First-principles data

1. ZrPdSb (space group Pnma), (210) surface: PET-MAD, on a structure that it relaxed and DFT didn't MLIP adsorption energy E_ads of C at the MLIP-relaxed geometry 2.06 eV, E_ads(CO) from MLIP relaxation -1.36 eV, adsorption energy difference E_ads(C) − E_ads(CO) from MLIP relaxations 3.42 eV